Zr4C2SiSn in P-6m2, neutral Si-on-C antisite, 32-atom cell, from the pure elements / r2SCAN / formation energy E_f 2.70 eV